Calculated properties

Task: estimate the HSE06 with spin–orbit coupling result for the interface of Al0.5625In0.4375P with Al0.25Ga0.75As0.6875P0.3125 grown on In0.75Ga0.25P(001).
Answer: hole barrier from the first layer into the second -0.564 eV, theoretical first layer's gap 1.948 eV and theoretical second layer's gap 1.527 eV